{"compound": "AlN₄NbW₂", "space_group": "P3m1", "method": "PET-OMat-S (machine-learned potential)", "cell volume (Z = 1) [Å³]": 95.37, "volume per atom [Å³]": 11.92}
{"compound": "AlInN₂", "space_group": "P3m1", "method": "r²SCAN", "conventional cell volume [Å³]": 155.3, "number of formula units Z": 3, "volume per atom [Å³]": 12.94}
{"compound": "gahnite (Al₂O₄Zn)", "method": "GGA-PBEsol", "cell volume V (56 atoms) [Å³]": 531.0}
{"compound": "Al₆PrY", "space_group": "P6̄m2", "method": "r²SCAN", "volume of the unit cell (8 atoms) [Å³]": 164.6}
{"compound": "K₂Se₆Tc₃", "space_group": "C2/c", "method": "r²SCAN", "volume of the unit cell [Å³]": 2168, "number of atoms in the cell": 88}
{"compound": "CoYZn₄", "space_group": "F4̄3m", "method": "WC", "unit-cell volume [Å³]": 358.0, "number of formula units Z": 4}
{"compound": "NiAs-type CrSb", "space_group": "P63/mmc", "method": "GGA-PBEsol", "cell volume (4 atoms) [Å³]": 77.30, "volume per atom [Å³]": 19.32}
{"compound": "Sb₂SiZn", "space_group": "I4̄2d", "method": "HSE06+D3", "conventional cell volume [Å³]": 421.0, "number of atoms in the cell": 16, "volume per atom [Å³]": 26.31}
{"compound": "Nb₂Ru₃Y", "space_group": "P4/mmm", "method": "OFR2", "unit cell volume (Z = 1) [Å³]": 101.4, "volume per atom [Å³]": 16.91}
{"compound": "Ruddlesden–Popper O₇Sr₃Ti₂", "method": "r2SCAN+U", "unit cell volume [Å³]": 310.6, "number of atoms in the cell": 24}
{"compound": "ordered Mg₀.₅Cd₀.₅Te", "space_group": "P3m1", "method": "r²SCAN", "conventional cell volume (4 atoms) [Å³]": 138.2}
{"compound": "CuAu-ordered CuInSe₂", "method": "LDA", "unit cell volume (Z = 1) [Å³]": 93.15}
{"compound": "Ag₂Sc", "space_group": "I4/mmm", "method": "r²SCAN", "volume of the conventional unit cell (6 atoms) [Å³]": 111.3}
{"compound": "SiTaZr", "space_group": "Fmmm", "method": "HSE", "unit cell volume [Å³]": 416.0, "number of atoms in the cell": 24}
{"compound": "ordered InP₀.₂₅As₀.₅Sb₀.₂₅", "space_group": "Cmmm", "method": "PET-OMat-S (machine-learned potential)", "unit cell volume [Å³]": 389.7, "number of atoms in the cell": 16}
{"compound": "InMgO₂", "space_group": "Immm", "method": "r²SCAN", "volume of the conventional unit cell [Å³]": 209.8, "number of formula units Z": 4, "volume per atom [Å³]": 13.11}
{"compound": "brannerite-type MgV2O6", "space_group": "C2/m", "method": "r²SCAN", "cell volume (Z = 2) [Å³]": 202.5, "volume per atom [Å³]": 11.25}
{"compound": "Ac2Lu2Te5S", "space_group": "Cm", "method": "r²SCAN", "cell volume V [Å³]": 660.0, "number of atoms in the cell": 20}
{"compound": "Cd₂S₃Sn", "space_group": "P2₁/m", "method": "PET-MAD-S 1.6 (machine-learned potential)", "conventional cell volume (Z = 2) [Å³]": 259.2, "volume per atom [Å³]": 21.60}
{"compound": "Sc3AlN4", "space_group": "C2/m", "method": "r²SCAN", "unit cell volume (16 atoms) [Å³]": 171.3}
{"compound": "CdNV₃", "space_group": "Pm3̄m", "method": "PET-OMat-S (machine-learned potential)", "unit-cell volume (Z = 1) [Å³]": 64.99}
{"compound": "Y3Ga2SiGe", "space_group": "Cm", "method": "PET-OMAD-S (machine-learned potential)", "volume of the unit cell (14 atoms) [Å³]": 296.2}
{"compound": "Cs₃Ni₂STe₃Tl", "space_group": "P2₁", "method": "r²SCAN", "unit cell volume [Å³]": 670.4, "number of formula units Z": 2}
{"compound": "Cl₆MnPb₂", "space_group": "P4₂/mnm", "method": "r2SCAN+U+rVV10", "unit-cell volume (Z = 2) [Å³]": 524.2}